DFT results

| compound | symmetry | method | result |
|---|---|---|---|
| orthorhombic Al10Cr2Mg | Cmcm | r²SCAN | Mg-site Vzz 0.06 ×10²¹ V/m²; EFG asymmetry parameter η at the Mg site 0.47; size of the Mg NMR quadrupolar coupling CQ 0.268 MHz; Mg NQR frequency ν_NQR (highest line) 0.077 MHz; Cr-site Vzz 1.91 ×10²¹ V/m²; EFG asymmetry parameter η at the Cr site 0.16 |
| hexagonal AlN(11-20) covered by hexagonal Ti2AlC(0001), coincidence cell 3 | - | r2SCAN+rVV10 | shortest film–substrate distance 2.16 Å; interface dipole Δ 1.40 eV |